Computed values

[PBEsol+DMFT at 600 K with a fixed double counting, paramagnetic, with an assumed rate for phonons] Fe3Co2NiSi2 in R3m, double counting: fixed, bands: pbesol, kelvin: 600: DMFT resistivity in the paramagnetic state at 600 K = 175 uOhm cm, thermopower S (DMFT, PM phase, 600 K) = -32 μV/K